[r²SCAN+rVV10] GeF2(101) on top of NiTiO3(0001): work of separation = 0.853 J/m^2, shortest interatomic distance across the interface = 1.99 Å, potential step due to the interface dipole = 1.42 eV
[hybrid DFT (HSE06)] Th2HfZr3Se6S6 in P1: calculated band gap = 2.02 eV
[DFT (r2SCAN)] La2Ru2GaSn in Cm: mean ε2 over 800–2500 nm (interband only, no Drude term) = 30
[r²SCAN with HSE06 band edges] BiAl2S4 in P4/nnc, Cl incorporated on the S sublattice, optimal growth conditions for forming the defect (remark: further charges may be stable): defect formation energy ΔH_D,q (q = +1, E_F = E_V) = -0.97 eV, defect formation energy ΔH_D,q (q = 0, E_F = E_V) = 1.61 eV, defect formation energy ΔH_D,q (q = -1, E_F = E_V) = 4.06 eV
[DFT (r2SCAN)] Mn22FeC6 in Fm-3m: 3d-projected local density of states at the Fermi level per eV per manganese atom = 0.62, 3d-projected local density of states at the Fermi level per eV per iron atom = 0.77, 2p-projected local density of states at the Fermi level per eV per carbon atom = 0.10
[SCAN] m-LiMnO2 (remark: not the ground state): net magnetic moment μ = 1.00 μB per atom
[r²SCAN+rVV10] glassy In8Sb57Te35 (remark: a learned potential made the glass): gravimetric density = 6.104 g/cc, modulus of elasticity = 27.664 GPa, average CN = 2.972, average bond length d_avg = 2.920 Å, energy of formation = 0.015 eV/atom
[r²SCAN+rVV10] BSeF in P3m1: mean phonon frequency ⟨ω⟩ for B atoms = 665 cm^-1, mean phonon frequency ⟨ω⟩ for Se atoms = 188 cm^-1, mean phonon frequency ⟨ω⟩ for F atoms = 328 cm^-1
[r²SCAN+rVV10] CaAgSbTe3 in P21/m: average atomic basin volume of silver from Bader analysis = 20.9 Å^3, average atomic basin volume of calcium from Bader analysis = 15.4 Å^3, average atomic basin volume of antimony from Bader analysis = 24.4 Å^3, average atomic basin volume of tellurium from Bader analysis = 39.5 Å^3
[DFT (r2SCAN)] Ba2Pd3ZnSn4 in P-4m2: Sn 5s PDOS per atom integrated over occupied states = 1.6, centre of gravity of the occupied Sn 5s states with respect to the Fermi energy = -7.28 eV, Sn 5p PDOS per atom integrated over occupied states = 3.1, centre of gravity of the occupied Sn 5p states with respect to the Fermi energy = -2.45 eV
[DFT (r2SCAN)] Cu2CdSiSe2S2 in C2, (201) surface, S termination above Si, from the bulk band edges: surface ionization energy = 5.36 eV
[DFT (r2SCAN)] TiPd6Cu2 in C2/m: mean ε2 over 800–2500 nm (interband only, no Drude term) = 54
[r²SCAN+U] KPuSn2Cl8 in P-1: fully spin-polarised energy range at the top of the valence band = 0.42 eV, opposite-spin conduction band edge above the CBM = 1.40 eV
[r²SCAN with HSE06 band edges] Li4CaB10O16(OH)4 in Pnc2, Be incorporated on the B sublattice, Wyckoff position 4c at (0.18, 0.23, 0.75), growth conditions giving the defect its lowest formation energy: defect formation energy ΔH_D,q (q = -1, E_F = E_V) = 3.83 eV
[DFT (r2SCAN)] Ti2VCo3 in P-3m1: Drude plasma frequency = 3.44 eV, √⟨v_F²⟩ = 2.87 ×10⁵ m/s, ρ_0λ product = 13.1 ×10⁻¹⁶ Ω m², ω_p,min = 3.30 eV, ω_p,max = 3.51 eV, ρλ product along the best axis = 12.6 ×10⁻¹⁶ Ω m²
[DFT (r2SCAN)] Ti2NbNi2Zn2 in R-3m: Zn 3d PDOS per atom integrated over occupied states = 9.9, centre of gravity of the occupied Zn 3d states with respect to the Fermi energy = -7.26 eV